Calculated properties

CeMn(AsO4)2 (I-4m2, no. 119) / r2SCAN+U / one-dimensional rms displacement of Ce atoms at 298 K: 0.069 Å / one-dimensional rms displacement of Mn atoms at 298 K: 0.098 Å / one-dimensional rms displacement of As atoms at 298 K: 0.074 Å / one-dimensional rms displacement of O atoms at 298 K: 0.107 Å